MACE-MPA-0 (machine-learned potential) run on Zn8PdPt (space group P4/m) finished: wavenumber of the lowest-lying optical phonon at the Brillouin zone centre (negative if imaginary) = 77.16 1/cm
DFT (PBEsol) run on Na1 O2 Y1 (space group R-3m, No. 166), at the lattice parameters of YCuO2 finished: wavenumber of the lowest-lying optical phonon at the Brillouin zone centre (negative if imaginary) = -190.1 1/cm, average electronic part of the relative permittivity = 3.918, zero-frequency electronic refractive index (directional average) = 1.979, birefringence Δn (ne − no) = -0.297
MACE-MPA-0 (machine-learned potential) run on SrMg5 (space group P6/mmm) finished: wavenumber of the lowest-lying optical phonon at the Brillouin zone centre (negative if imaginary) = 42.63 1/cm
DFT (PBEsol) run on AlB2-type zirconium boride finished: wavenumber of the lowest-lying optical phonon at the Brillouin zone centre (negative if imaginary) = 461.1 1/cm, phonon resistivity ρph perpendicular to c at T = 300 K = 4.497 uOhm cm, c-axis electron-phonon resistivity at 300 K = 5.615 uOhm cm, EPC constant λ = 0.114, electronic mean free path ℓ at 300 K = 50.46 nm; vs experiment: resistivity 9 μΩ cm (C32, 293 K), resistivity 9.2 μΩ cm (AlB2 type, 293 K)
HISS run on full-Heusler ScCo2Sn, pressure: 5 GPa (remark: doubtful) finished: wavenumber of the lowest-lying optical phonon at the Brillouin zone centre (negative if imaginary) = 171.1 1/cm
r2SCAN meta-GGA run on ordered BaS0.2Se0.8 (space group Immm, No. 71), +2.4% [010] uniaxial strain finished: wavenumber of the lowest-lying optical phonon at the Brillouin zone centre (negative if imaginary) = 48.99 1/cm, average electronic part of the relative permittivity = 4.643, zero-frequency electronic refractive index (directional average) = 2.155
MACE-MPA-0 (machine-learned potential) run on Ge4 Ru7 (space group Imm2, No. 44) finished: wavenumber of the lowest-lying optical phonon at the Brillouin zone centre (negative if imaginary) = 67.57 1/cm
DFT (PBEsol) run on Al4 In1 P4 Sb1 (space group R3m, No. 160) finished: wavenumber of the lowest-lying optical phonon at the Brillouin zone centre (negative if imaginary) = 38.99 1/cm
r2SCAN meta-GGA run on B1 Ga5 N6 (space group P3m1, No. 156) finished: wavenumber of the lowest-lying optical phonon at the Brillouin zone centre (negative if imaginary) = 71.06 1/cm, average electronic part of the relative permittivity = 5.408, zero-frequency electronic refractive index (directional average) = 2.325, birefringence Δn (ne − no) = -0.019
DFT (PBEsol) run on Ti3W2Zn (space group Cmmm) finished: wavenumber of the lowest-lying optical phonon at the Brillouin zone centre (negative if imaginary) = 109.5 1/cm, EPC constant λ = 0.633, electronic mean free path ℓ at 300 K = 3.451 nm
r2SCAN meta-GGA run on As1 Ga4 P1 Sb2 (space group I-4, No. 82) finished: wavenumber of the lowest-lying optical phonon at the Brillouin zone centre (negative if imaginary) = 71.66 1/cm, direction-averaged lattice contribution to the thermal conductivity at 300 K = 21.89 W m⁻¹ K⁻¹, lattice thermal conductivity perpendicular to the c axis at 300 K = 22.51 W m⁻¹ K⁻¹, phonon thermal conductivity along the c-axis at 300 K = 20.64 W m⁻¹ K⁻¹, isotropic average of the lattice thermal conductivity tensor at 300 K in the absence of isotopic disorder = 22.46 W m⁻¹ K⁻¹
DFT (PBEsol) run on Ca2 Co1 La4 Ni3 (space group Cm, No. 8), biaxial ε∥ = +2%, (001) plane finished: wavenumber of the lowest-lying optical phonon at the Brillouin zone centre (negative if imaginary) = 50.96 1/cm
MACE-MPA-0 (machine-learned potential) run on Au1 Pt2 Zn3 (space group P4/mmm, No. 123), pressure: 1.5 GPa finished: wavenumber of the lowest-lying optical phonon at the Brillouin zone centre (negative if imaginary) = 46.38 1/cm
r2SCAN meta-GGA run on Cu2 Ge1 S2 Te1 (space group Imm2, No. 44) finished: wavenumber of the lowest-lying optical phonon at the Brillouin zone centre (negative if imaginary) = 66.77 1/cm
DFT (PBEsol) run on SrPbWMoO8 (space group I-4), on the lattice of BaSrWMoO8 finished: wavenumber of the lowest-lying optical phonon at the Brillouin zone centre (negative if imaginary) = 44.44 1/cm
PET-MAD-S 1.6 (machine-learned potential) run on As1 Ga2 In1 P2 (space group I-4m2, No. 119), pressure: 2 GPa finished: wavenumber of the lowest-lying optical phonon at the Brillouin zone centre (negative if imaginary) = 72.40 1/cm, direction-averaged lattice contribution to the thermal conductivity at 300 K = 33.40 W m⁻¹ K⁻¹, lattice thermal conductivity perpendicular to the c axis at 300 K = 36.41 W m⁻¹ K⁻¹, isotropic average of the lattice thermal conductivity tensor at 300 K in the absence of isotopic disorder = 34.03 W m⁻¹ K⁻¹
HSE06 hybrid DFT run on Co2 Hf1 Si2 (space group I4/mmm, No. 139), biaxial ε∥ = -1%, (110) plane finished: wavenumber of the lowest-lying optical phonon at the Brillouin zone centre (negative if imaginary) = 141.7 1/cm
r2SCAN meta-GGA run on Cd1 Pb3 Sn1 Te5 (space group R3m, No. 160) finished: wavenumber of the lowest-lying optical phonon at the Brillouin zone centre (negative if imaginary) = 19.54 1/cm
r2SCAN meta-GGA run on CdHgSTe (space group Cm), +2.4% shear strain between [010] and [001] finished: wavenumber of the lowest-lying optical phonon at the Brillouin zone centre (negative if imaginary) = 18.98 1/cm
DFT (PBEsol) run on Ge1 Li2 N2 (space group I4/mmm, No. 139) finished: wavenumber of the lowest-lying optical phonon at the Brillouin zone centre (negative if imaginary) = 167.1 1/cm, average electronic part of the relative permittivity = 4.350, direction-averaged lattice contribution to the thermal conductivity at 300 K = 9.887 W m⁻¹ K⁻¹, lattice thermal conductivity perpendicular to the c axis at 300 K = 8.948 W m⁻¹ K⁻¹, phonon thermal conductivity along the c-axis at 300 K = 11.77 W m⁻¹ K⁻¹, isotropic average of the lattice thermal conductivity tensor at 300 K in the absence of isotopic disorder = 10.28 W m⁻¹ K⁻¹
DFT (PBEsol) run on Co1 Mn3 Ni4 (space group P4/mmm, No. 123) (remark: not the ground state) finished: wavenumber of the lowest-lying optical phonon at the Brillouin zone centre (negative if imaginary) = 95.07 1/cm
HSE06 hybrid DFT run on As2 Cd1 Cu1 P2 Sr4 (space group Pm, No. 6) finished: wavenumber of the lowest-lying optical phonon at the Brillouin zone centre (negative if imaginary) = 49.07 1/cm
vdW-DF run on Pd4 Si1 (space group Cmmm, No. 65) finished: wavenumber of the lowest-lying optical phonon at the Brillouin zone centre (negative if imaginary) = 78.62 1/cm
DFT (PBEsol) run on Li6 Lu1 P4 Y1 (space group C2/m, No. 12), at the lattice parameters of Li6YLuAs4 finished: wavenumber of the lowest-lying optical phonon at the Brillouin zone centre (negative if imaginary) = 78.93 1/cm